{"compound": "Sc-Co-Al-Sn compound Sc3CoAl3Sn2", "space_group": "P-62m", "method": "HSE12s", "cell volume [Å³]": 170.0, "number of atoms in the cell": 9, "volume per atom [Å³]": 18.89}